Simulation summary

RPBE gives the (0001) facet of Ni-Pt compound Ni₃Pt₇ in R-3m (slab: large) a RPBE adsorption energy of H₂O of -0.03 eV, a RPBE adsorption energy of NH₃ of -0.52 eV and a DFT-RPBE adsorption energy of H₂O relative to that of NH₃ of 0.49 eV.